Within PET-OMAD-S (machine-learned potential), orthorhombic In1 La6 Tl3 in Pmm2 is found to have a formation energy of -0.44 eV per atom.